Task: estimate the r2SCAN+D3(BJ) result for silver aluminium sulfide (AgAlS2) [P3m1].
Answer: E_form -0.91 eV atom⁻¹

Q: What does MACE-MPA-0 (machine-learned potential) give for Sn4O [Pm-3m]?
A: The longitudinal wave velocity of the polycrystalline aggregate is 3.424 km/s, the polycrystalline transverse sound velocity is 1.280 km/s and the Θ_D (elastic) is 151.9 K.

Task: estimate the MS-PBEl result for C2 Cl16 Si6 [P-1] (at 3 GPa).
Answer: computed energy gap 4.91 eV

Q: What does r2SCAN + SOC give for negative charge carriers (e⁻) in potassium barium phosphate (KBaPO4) [Pnma]?
A: The maximum power factor divided by relaxation time at room temperature is 2.9 ×10¹⁰ W/(m K² s), the maximum power factor divided by relaxation time at 600 K is 8.0 ×10¹⁰ W/(m K² s) and the maximum power factor divided by relaxation time at 900 K is 14 ×10¹⁰ W/(m K² s).

Q: What does HSE06 + SOC give for negative charge carriers (e⁻) in Al2 Ga1 P3 [Cc]?
A: The Seebeck coefficient at 600 K and a carrier concentration of 1e+18 cm⁻³ is -562 μV K⁻¹, the Seebeck coefficient at 600 K and a carrier concentration of 1e+19 cm⁻³ is -366 μV K⁻¹, the Seebeck coefficient at 600 K and a carrier concentration of 1e+20 cm⁻³ is -180 μV K⁻¹ and the Seebeck coefficient at 600 K and a carrier concentration of 1e+21 cm⁻³ is -60 μV K⁻¹.

Q: What does r2SCAN meta-GGA give for N1 Pd1 V2 [R3m]?
A: The V–N nearest-neighbor distance is 1.97 angstrom and the V–Pd nearest-neighbor distance is 2.71 angstrom.

Q: What does r2SCAN with HSE06 band edges give for a dysprosium substitutional on germanium in Ge1 O6 S2 [P21/c] (remark: further charges may be stable)?
A: The number of unpaired electrons outside 4f shells in charge state +1 is 0.00, the number of unpaired electrons outside 4f shells in charge state 0 is 1 and the number of unpaired electrons outside 4f shells in charge state -1 is 0.00.

Task: estimate the HISS result for platinum digermanide (PtGe2) [Pnnm].
Answer: electronic density of states near the Fermi level (within about 0.4 eV) 0.262 states/eV per atom